Calculated properties

* CrSbTi [Pnma, orthorhombic]: r2SCAN with spin–orbit coupling Ti orbital moment for magnetization along the b axis -0.009 μ_B
* Y12Co6Ga [Im-3]: r2SCAN with spin–orbit coupling local orbital moment on Y for spin quantisation along the a axis -0.004 μ_B, local orbital moment on Co for spin quantisation along the a axis 0.046 μ_B
* MnGeOS [P4/nmm]: r2SCAN with spin–orbit coupling local orbital moment on Ge for spin quantisation along the a axis -0.001 μ_B
* Cr3S6Tl2 [C2/m, monoclinic]: r2SCAN with spin–orbit coupling local orbital moment on Tl for spin quantisation along the a axis 0.003 μ_B
* LaVGe3 [P63/mmc]: r2SCAN with spin–orbit coupling vanadium orbital moment m_orb for S ∥ c -0.016 μ_B, local orbital moment on V for spin quantisation along the a axis -0.024 μ_B
* RhTi2V [P4/mmm, tetragonal]: r2SCAN with spin–orbit coupling vanadium orbital moment m_orb for S ∥ c -0.016 μ_B, rhodium orbital moment m_orb for S ∥ c 0.002 μ_B, local orbital moment on V for spin quantisation along the a axis -0.016 μ_B, local orbital moment on Rh for spin quantisation along the a axis 0.000 μ_B
* Fe2PtW [P4/mmm, tetragonal]: r2SCAN with spin–orbit coupling iron orbital moment m_orb for S ∥ c 0.083 μ_B, local orbital moment on Fe for spin quantisation along the a axis 0.071 μ_B
* CoFeRhV [I-4m2, tetragonal]: r2SCAN with spin–orbit coupling vanadium orbital moment m_orb for S ∥ c -0.017 μ_B, cobalt orbital moment m_orb for S ∥ c 0.074 μ_B
* CuNi5S8 [F-43m, cubic]: r2SCAN with spin–orbit coupling local orbital moment on Cu for spin quantisation along the a axis 0.006 μ_B
* Lu2Mn2O7 [Fd-3m, cubic]: r2SCAN with spin–orbit coupling local orbital moment on Mn for spin quantisation along the a axis -0.017 μ_B
* Co2Hf3Mn [P4/mmm, tetragonal]: r2SCAN with spin–orbit coupling manganese orbital moment m_orb for S ∥ c 0.007 μ_B, cobalt orbital moment m_orb for S ∥ c 0.058 μ_B, orbital moment μL of Mn with magnetisation parallel to [110] 0.001 μ_B, orbital moment μL of Co with magnetisation parallel to [110] 0.058 μ_B
* Co2Ni4Sc [I4/mmm, tetragonal]: r2SCAN with spin–orbit coupling cobalt orbital moment m_orb for S ∥ c 0.073 μ_B, nickel orbital moment m_orb for S ∥ c 0.038 μ_B, local orbital moment on Co for spin quantisation along the a axis 0.063 μ_B, local orbital moment on Ni for spin quantisation along the a axis 0.038 μ_B